Simulation summary

## amorphous Ti71Nb29 oxide
r2SCAN+rVV10 results
remark: a learned potential made the glass
density: 4.15 g/cm³

## Na$_2$LaAcSe$_4$ (space group #10)
r2SCAN with spin–orbit coupling results
valence spin splitting: 0.00 meV
valence spin splitting coefficient α: 0.00 eV Å
conduction spin splitting: 0.00 meV
conduction spin splitting coefficient α: 0.00 eV Å

## TiNi5Pt6 (space group Cmmm)
DFT-r2SCAN results
nearest neighbours (Ni–Pt): 2.61 Å
nearest neighbours (Ti–Pt): 2.63 Å

## Y$_3$Au$_4$ (space group #148)
DFT-r2SCAN results
mean interband ε2 from 800 to 2500 nm: 55

## Sr$_3$YIrO$_6$ (space group #167)
DFT-r2SCAN results
mean Bader charge (Sr): 1.58 e
mean Bader charge (Y): 2.08 e
mean Bader charge (Ir): 1.22 e
mean Bader charge (O): -1.34 e

## Rh$_4$SiSe$_7$ (space group #146), spin-paired calculation
r2SCAN+rVV10 results
energy of formation: -0.54 eV per atom

## Sr2NiGe2 (space group C2/m), (010) surface, 6.4 Å film
DFT-PBEsol results
work function: 3.29 eV

## BaPt$_2$In (space group #166)
DFT-r2SCAN results
resistivity at 300 K: 17.9 μΩ cm

## SnWO$_4$ (space group #52)
r2SCAN+U results
computed band gap: 1.60 eV
lab value: band gap = 1.7 eV (α, orthorhombic)

## SbP5 (space group P21/m)
SevenNet-l3i5 (machine-learned potential) results
energy of formation: 0.03 eV per atom

## Sr2Au3ZnIn4 (space group P-4m2)
DFT-r2SCAN results
states at Fermi level with spin-orbit coupling: 0.44 per eV per atom

## SnSc$_4$Se$_7$ (space group #164)
vdW-DF2 results
lowest optical phonon at the zone centre (negative if imaginary): 10.86 cm⁻¹

## La$_2$Ag$_3$Zn (space group #25)
DFT-r2SCAN results
permittivity at 633 nm (ε1): -12
permittivity at 633 nm (ε2): 9.5

## Sc$_5$In$_2$Si$_2$ (space group #64)
DFT-r2SCAN results
plasma frequency: 2.37 eV
rms Fermi velocity: 2.28 ×10⁵ m/s
resistivity times mean free path: 22.9 ×10⁻¹⁶ Ω m²
lowest plasma frequency: 1.47 eV
highest plasma frequency: 2.83 eV
resistivity times mean free path along best axis: 18.5 ×10⁻¹⁶ Ω m²

## LaOBr(001) [P4/nmm] covered by SrF$_2$(111) [Fm-3m]
r2SCAN+rVV10 results
work of separation: 0.194 J/m²
shortest distance across: 3.01 Å
interface dipole: 0.0199 eV

## Mn$_2$(SO$_4$)(OH)$_2$ (space group #15), temperature: 300 K
r2SCAN+U results
cubic forces at classical thermal displacements percent of harmonic: 15

## Cu2CdSiS4 (space group Pmn21), (120) surface
DFT-r2SCAN results
surface energy: 0.31 J/m²

## InSbTe$_2$ (space group #12)
DFT-HSE06 results
volume: 37.5 Å³ per atom

## BaSr2Sb2 (space group P-3m1)
DFT-HSE06 results
computed band gap: 1.65 eV

## ordered In$_{0.75}$Ga$_{0.25}$As (space group #115)
DFT-r2SCAN results
lattice constant a: 4.237 Å
lattice constant c: 12.03 Å
density: 5.490 g/cm³
mean distance to the nearest neighbour: 2.582 Å

## In0.125Al0.25Ga0.625Sb/In0.75Al0.25As0.75Sb0.25 on InAs(001)
HSE06 with spin–orbit coupling results
electron barrier from the first layer into the second: -0.745 eV
hole barrier from the first layer into the second: 0.460 eV
computed first layer's gap: 0.838 eV
computed second layer's gap: 0.554 eV

## CuIn$_2$PtO$_6$ (space group #146), in the CuBi$_2$PtO$_6$ lattice
r2SCAN-L results
density of states within about 0.2 eV of the Fermi level: 0.447 states/eV per atom
spin polarisation near the Fermi level: -98.86 %
largest spin moment on one atom: 0.518 μB

## Ca$_2$ThSi$_8$O$_{20}$ (space group #97), Li incorporated on the Ca sublattice (LiCa)
r2SCAN with HSE06 band edges results
remark: further charges may be stable
emission width at 300 K (electron capture at charge 0): 0.88 eV

## ordered Ga$_{0.2}$Al$_{0.8}$P$_{0.2}$As$_{0.8}$ (space group #44), (100) facet, 8.0 Å thin film
DFT-PBEsol results
surface ionization energy: 5.39 eV